Simulation summary

MgCu2F6 in P-31m | vdW-DF-cx (remark: doubtful: it includes the strain energy of another functional's geometry) | ΔEf: -2.2 eV per atom
KNaCoCl4 in P21/m | r²SCAN+U+rVV10 | mean Bader basin volume V_Bader of K: 21.3 Å^3 | mean Bader basin volume V_Bader of Na: 9.8 Å^3 | mean Bader basin volume V_Bader of Co: 12.4 Å^3 | mean Bader basin volume V_Bader of Cl: 33.9 Å^3
AlVW2O8 in P2/c, at 600 K | r²SCAN+U | median mean free path of heat-carrying phonons: 30 nm | median group velocity vg of the heat carriers: 3.2 km/s | median relaxation time τ of the heat carriers: 7.4 ps
tetragonal K6S2Se in I4/mmm | LDA (VWN) | effective mass of electrons: 0.33 m₀
amorphous C91H9 at 3.035 g/cm³ | r²SCAN+rVV10 (remark: a learned potential made the glass) | E: 680.880 GPa | average coordination number Z: 3.714 | mean bond length ⟨d⟩: 1.518 Å | E_form: 0.537 eV per atom | pressure: 12.114 GPa
monoclinic HfZrFeSi2 in C2/m | r²SCAN | volume per atom: 16 Å3/atom
rhombohedral CaPd4AuSn2 in R-3m | r²SCAN | mean atoms-in-molecules (AIM) charge on Ca: 1.34 e | mean atoms-in-molecules (AIM) charge on Pd: -0.49 e | mean atoms-in-molecules (AIM) charge on Au: -0.28 e | mean atoms-in-molecules (AIM) charge on Sn: 0.46 e
tetragonal Zn2AsI in I-42d | r²SCAN+rVV10 | shortest Zn–As distance: 2.36 Å | shortest Zn–I distance: 2.87 Å
Ba2GeSi3O10 in P21 | r²SCAN | 3p-projected electron count per Si site in the occupied bands: 0.9 | VBM-referenced center of mass of the occupied Si 3p partial DOS: -4.32 eV | 2p-projected electron count per O site in the occupied bands: 5.2 | VBM-referenced center of mass of the occupied O 2p partial DOS: -2.35 eV
monoclinic Bi2S3O12 in C2/c, H substitutional on O (site 1 of 6), sublattice concentration 1/24 | GGA-PBEsol | net spin magnetic moment per cell: 1 Bohr magnetons | largest on-site spin moment: 0.263 Bohr magnetons
hexagonal La3Pd13B2 in P6/mmm | r²SCAN | 5d-projected electron count per La site in the occupied bands: 1.9 | occupied La 5d band centre relative to EF: -2.89 eV | 4f-projected electron count per La site in the occupied bands: 0.2 | occupied La 4f band centre relative to EF: -2.29 eV | 4d-projected electron count per Pd site in the occupied bands: 9.2 | occupied Pd 4d band centre relative to EF: -2.98 eV
orthorhombic CaAlSn in Pnma | r²SCAN | 3p-projected electron count per Al site in the occupied bands: 2.3 | occupied Al 3p band centre relative to EF: -3.59 eV | 5s-projected electron count per Sn site in the occupied bands: 1.4 | occupied Sn 5s band centre relative to EF: -7.92 eV | 5p-projected electron count per Sn site in the occupied bands: 3.3 | occupied Sn 5p band centre relative to EF: -3.09 eV